Task: estimate the r²SCAN result for La3Au2Sn2 [No. 12].
Answer: ratio of absorption cross-section to particle volume for a small sphere suspended in water at wavelengths of 400 to 700 nm 18 μm²/μm³ and ratio of absorption cross-section to particle volume for a small sphere suspended in water at wavelengths of 700 to 1350 nm 6.9 μm²/μm³

Q: What does r²SCAN give for Al4SnO7 [Pmn21]?
A: The largest linear electro-optic coefficient is 2.41 pm/V, the max. electro-optic FOM (n³r) is 12.5 pm/V and the maximum electro-optic figure of merit n³r/ε (ε along the field) is 1.93 pm/V.

Task: estimate the r²SCAN result for ErRh3B2 [No. 191].
Answer: Er 5d PDOS at E_F (states/eV/Er atom) 0.31, Rh 4d PDOS at E_F (states/eV/Rh atom) 0.39 and B 2p PDOS at E_F (states/eV/B atom) 0.21

Task: estimate the r²SCAN result for spinel Ni2CoS4.
Answer: Drude plasma energy ħΩ_p 2.69 eV, square root of the mean-square Fermi velocity 3.27 ×10⁵ m/s, λ × ρ_0 23.8 ×10⁻¹⁶ Ω m² and transport spin polarisation -60 %